Calculated properties

With r²SCAN with HSE06 band edges, we obtain for a substitutional Cl impurity at the O site (Cl(O)) in barium calcium carbonate [P2₁/m] (on the 2e position, fractional coordinates 0.64, 0.25, 0.51) (remark: further charges may be stable) a (+/0) level relative to the valence band maximum of 3.33 eV, a (+/0) level's depth below the conduction band minimum of 3.39 eV, a (0/−) level relative to the valence band maximum of 3.58 eV and a (0/−) level's depth below the conduction band minimum of 3.14 eV. Calculations on a Nb vacancy (V(Nb)) in Nb₂S₉ [P1̄] (site multiplicity 2, Wyckoff letter i, coordinates 0.41, 0.4, 0.36) with r²SCAN+rVV10 with HSE06 band edges (remark: further charges may be stable; From another starting structure this defect rearranged the whole cell, so a lower form exists, its energies are upper limits, and its levels may be wrong) yield a (+/0) level relative to the valence band maximum of 0.07 eV, a (+/0) level's depth below the conduction band minimum of 1.97 eV, a (−/2−) level relative to the valence band maximum of 1.38 eV and a (−/2−) level's depth below the conduction band minimum of 0.66 eV. With r²SCAN with HSE06 band edges, we obtain for a P vacancy (V(P)) in pyrite-type platinum diphosphide [Pa3̄] a (2−/3−) level relative to the valence band maximum of 1.44 eV and a (2−/3−) level's depth below the conduction band minimum of 0.24 eV. With HSE06, we obtain for a substitutional S impurity at the O site (S(O)) in CaNb₂O₄ [Pbcm] (4d site at (0.49, 0.64, 0.25)) a (0/−) level relative to the valence band maximum of 1.88 eV and a (0/−) level's depth below the conduction band minimum of 0.20 eV. Calculations on interstitial Mg (Mgᵢ) in glassy gallium-oxygen (40 at.% Ga and 60 at.% O) (average over sites) with r²SCAN (remark: the same calculation in HSE06 failed its lab check; a learned potential made the glass) yield a (2+/0) level relative to the valence band maximum of 2.80 eV. With r²SCAN with HSE06 band edges, we obtain for a substitutional Cl impurity at the S site (Cl(S)) in Cd₄BeS₅ [I4̄] (Wyck. 2c, x/a = 0, y/b = 0.5, z/c = 0.25) a (+/0) level relative to the valence band maximum of 2.56 eV and a (+/0) level's depth below the conduction band minimum of 0.03 eV. With DD-RSH-CAM, we obtain for interstitial H (Hᵢ) in strontium cyanate [R3c] a (+/−) level relative to the valence band maximum of 4.58 eV and a (+/−) level's depth below the conduction band minimum of 2.70 eV. Calculations on a Cu vacancy (V(Cu)) in Cu₂ZnSiTe₃S [Cm] with r²SCAN with HSE06 band edges yield a (0/−) level relative to the valence band maximum of 0.03 eV and a (0/−) level's depth below the conduction band minimum of 1.07 eV. Calculations on O vacancy in Sr3GeO5 [P4/ncc] (site 4c at 0.25 0.25 0.29) with DD-RSH-CAM (remark: further charges may be stable) yield a (2+/+) level relative to the valence band maximum of 3.91 eV, a (2+/+) level's depth below the conduction band minimum of 2.40 eV, a (+/0) level relative to the valence band maximum of 5.15 eV and a (+/0) level's depth below the conduction band minimum of 1.16 eV. Calculations on a substitutional In impurity at the Sn site (In(Sn)) in orthorhombic tin selenide [Pnma] with r²SCAN+rVV10 with HSE06 band edges (remark: further charges may be stable) yield a (0/−) level relative to the valence band maximum of 0.18 eV and a (0/−) level's depth below the conduction band minimum of 0.86 eV. In the lab, GaAs (F-43m) shows a defect level above the valence band of 0.156 eV (for Cu, Cu-related acceptor) and a defect level above the valence band of 0.15 eV (for Cu, double acceptor, first ionization). With r²SCAN, we obtain for a substitutional Cu impurity at the Ga site (Cu(Ga)) in gallium arsenide a (0/−) level relative to the valence band maximum of 0.16 eV and a (−/2−) level relative to the valence band maximum of 0.42 eV. Calculations on a substitutional Be impurity at the B site (Be(B)) in CuBS₂ [I4̄2d] with r²SCAN with HSE06 band edges yield a (0/−) level relative to the valence band maximum of 0.13 eV and a (0/−) level's depth below the conduction band minimum of 2.64 eV. With HSE06, we obtain for a substitutional La impurity at the Al site (La(Al)) in glassy aluminum-oxygen (40 at.% Al and 60 at.% O) (average over sites) (remark: this method failed its lab check; a learned potential made the glass; the carrier often lies away from the defect) a (+/0) level relative to the valence band maximum of 0.55 eV and a (+/0) level's depth below the conduction band minimum of 4.91 eV. With HSE06, we obtain for S on O's site in CaTe3O8 [C2/c] (site 8f at 0.1 0.24 0.12) a (4+/0) level relative to the valence band maximum of 1.54 eV and a (4+/0) level's depth below the conduction band minimum of 2.15 eV. Calculations on interstitial Lu in LaLuO3 [Pnma] with HSE06 yield a (0/−) level relative to the valence band maximum of 5.16 eV and a (0/−) level's depth below the conduction band minimum of 1.21 eV. Calculations on a pair made of a substitutional C impurity at the S site and a substitutional O impurity at the S site (C(S)–O(S)) in tungstenite (tungsten disulfide) [P6₃/mmc] with HSE06 (remark: C_S–O_S(0) has its parts in two layers; C_S–O_S(-1) has its parts in two layers) yield a (0/−) level relative to the valence band maximum of 0.56 eV and a (0/−) level's depth below the conduction band minimum of 0.95 eV. Calculations on a pair made of a substitutional Mo impurity at the In site and the O self-interstitial (Mo(In)–Oᵢ) in c-indium oxide with PBE0 yield a (3+/+) level relative to the valence band maximum of 1.55 eV and a (+/0) level relative to the valence band maximum of 2.69 eV. Calculations on a substitutional Li impurity at the Cd site (Li(Cd)) in Cd₂SeS [P4̄m2] with DD-RSH-CAM (remark: further charges may be stable) yield a (+/−) level relative to the valence band maximum of 0.55 eV and a (+/−) level's depth below the conduction band minimum of 1.71 eV. Calculations on a pair made of a substitutional Ca impurity at the Al site and a substitutional O impurity at the N site (Ca(Al)–O(N)) in aluminum nitride with PBE0 yield a (+/0) level relative to the valence band maximum of 0.89 eV. Calculations on the P self-interstitial (Pᵢ) in InAl₂P₃ [Cc] with r²SCAN with HSE06 band edges (remark: further charges may be stable) yield a (3+/+) level relative to the valence band maximum of 0.04 eV, a (3+/+) level's depth below the conduction band minimum of 2.28 eV, a (+/0) level relative to the valence band maximum of 1.09 eV, a (+/0) level's depth below the conduction band minimum of 1.23 eV, a (0/−) level relative to the valence band maximum of 1.29 eV and a (0/−) level's depth below the conduction band minimum of 1.03 eV. Calculations on interstitial H (Hᵢ) in ZnAlSbTe [R3m] with HSE06 yield a (+/−) level relative to the valence band maximum of 0.95 eV and a (+/−) level's depth below the conduction band minimum of 1.10 eV. With r²SCAN with HSE06 band edges, we obtain for Se on As's site in AuAsOS [P21] (site 2a at 0.45 0.39 0.7) a (0/−) level relative to the valence band maximum of 1.52 eV and a (0/−) level's depth below the conduction band minimum of 1.35 eV. With DD-RSH-CAM, we obtain for interstitial H in Sc2In4O9 [P-3c1] (remark: further charges may be stable) a (+/−) level relative to the valence band maximum of 4.99 eV and a (+/−) level's depth below the conduction band minimum of 0.06 eV. With r²SCAN with HSE06 band edges, we obtain for a substitutional Si impurity at the N site (Si(N)) in Al₅C₃N [P6₃/mmc] a (3+/2+) level relative to the valence band maximum of 0.84 eV, a (3+/2+) level's depth below the conduction band minimum of 1.48 eV, a (2+/+) level relative to the valence band maximum of 0.95 eV and a (2+/+) level's depth below the conduction band minimum of 1.37 eV. Calculations on a substitutional Sc impurity at the Mg site (Sc(Mg)) in anti-bixbyite magnesium nitride with r²SCAN with HSE06 band edges (remark: further charges may be stable) yield a (+/0) level relative to the valence band maximum of 2.72 eV and a (+/0) level's depth below the conduction band minimum of 0.03 eV. With r²SCAN with HSE06 band edges, we obtain for C on N's site in Ba2Si5N8 [Pmn21] (site 2a at 0 0.58 0.1) (remark: further charges may be stable) a (0/−) level relative to the valence band maximum of 1.44 eV and a (0/−) level's depth below the conduction band minimum of 2.69 eV. Calculations on a La antisite on the Ta site (La(Ta)) in LaTa₃O₉ [Pnma] (Wyckoff 8d, x = 0.22, y = 0.0, z = 0.28) with HSE06 yield a (2+/2−) level relative to the valence band maximum of 1.22 eV and a (2+/2−) level's depth below the conduction band minimum of 3.07 eV. With r²SCAN+rVV10 with HSE06 band edges, we obtain for a substitutional Ni impurity at the Mg site (Ni(Mg)) in MgCd₂Te₃ [Cc] a (+/0) level relative to the valence band maximum of 0.18 eV, a (+/0) level's depth below the conduction band minimum of 1.97 eV, a (0/−) level relative to the valence band maximum of 1.46 eV and a (0/−) level's depth below the conduction band minimum of 0.69 eV. Calculations on a substitutional Ge impurity at the Si site (Ge(Si)) in quartz (silica) [P3₂21] with r²SCAN with HSE06 band edges yield a (0/2−) level relative to the valence band maximum of 6.82 eV and a (0/2−) level's depth below the conduction band minimum of 0.96 eV. Calculations on a substitutional N impurity at the O site (N(O)) in SrLaInO₄ [Pca2₁] (position 4a, x/a = 0.03, y/b = 0.95, z/c = 0.69) with r²SCAN with HSE06 band edges (remark: further charges may be stable) yield a (3+/0) level relative to the valence band maximum of 0.95 eV, a (3+/0) level's depth below the conduction band minimum of 3.36 eV, a (0/−) level relative to the valence band maximum of 1.80 eV and a (0/−) level's depth below the conduction band minimum of 2.51 eV. Calculations on a substitutional N impurity at the Se site (N(Se)) in CdIn₄As₄Se [R3m] with HSE06 yield a (0/−) level relative to the valence band maximum of 0.04 eV and a (0/−) level's depth below the conduction band minimum of 0.39 eV. With r²SCAN+rVV10 with HSE06 band edges, we obtain for an Ag vacancy (V(Ag)) in Ag₂Al₂Te₃Se [C2] a (0/−) level relative to the valence band maximum of 0.06 eV and a (0/−) level's depth below the conduction band minimum of 2.00 eV.